Calculated properties

With HSE06, we obtain for SnGe4O9 (C2) a cell volume of 360.1 Å³ and a number of formula units Z of 2.
With r2SCAN, we obtain for MgNbPt6 (P4/mmm) a unit cell volume (Z = 1) of 123.2 Å³.
With PET-OMAD-S (machine-learned potential), we obtain for CaPb3 (Pm-3m) a volume of the unit cell of 115.0 Å³ and a number of formula units Z of 1.
With rVV10, we obtain for cesium samarium cadmium selenide (CsSmCdSe3) (Cmcm) a unit-cell volume of 784.8 Å³, a number of formula units Z of 4 and a volume per atom of 32.70 Å³.
With r2SCAN, we obtain for AuCu3-type ScIn3 (Pm-3m) a unit cell volume (Z = 1) of 90.56 Å³.
Calculations on magnesium cadmium oxide (MgCd6O7) (C2/m) with PBEsol yield a conventional cell volume of 351.3 Å³, a number of formula units Z of 2 and a volume per atom of 12.55 Å³.
Calculations on AgCNTe (Pnnm) with MACE-MPA-0 (machine-learned potential) yield a cell volume V (Z = 4) of 426.3 Å³.
With r2SCAN, we obtain for magnesium aluminum telluride (MgAl2Te4) (Ama2) a volume of the unit cell of 921.6 Å³, a number of atoms in the cell of 28 and a volume per atom of 32.92 Å³.
Calculations on IrPdIn (C2/m) with r2SCAN yield a volume of the unit cell of 194.2 Å³ and a number of formula units Z of 4.
Calculations on Li2Co12As3P4 (P-6) with PBE yield a volume of the unit cell of 250.3 Å³ and a number of atoms in the cell of 21.
With HSEsol+SOC, we obtain for the Ta-Al compound Ta2Al (P63/mmc) a cell volume of 99.99 Å³ and a number of formula units Z of 2.
Calculations on alpha-LiGaO2 (R-3m) with r2SCAN yield a cell volume (hexagonal axes, 12 atoms) of 105.5 Å³.